DFT results

| Formula | Symmetry | Case | Method | Remark | Result |
|---|---|---|---|---|---|
| monoclinic ZrO2 | P21/c | C on O's site next to Si on Zr's site | PBE0 | the host may rearrange around C_O(+4) | pairing energy for (C_O–Si_Zr)[4+] formed from C_O[4+] + Si_Zr[0] (positive = bound) 3.01 eV |
| ferroelectric orthorhombic HfO2 | - | scandium atom occupying a hafnium lattice site paired with a zirconium atom occupying a hafnium lattice site | PBE0 | the host may rearrange around Sc_Hf(+1) | pairing energy for (Sc_Hf–Zr_Hf)[+] formed from Sc_Hf[+] + Zr_Hf[0] (positive = bound) -0.04 eV |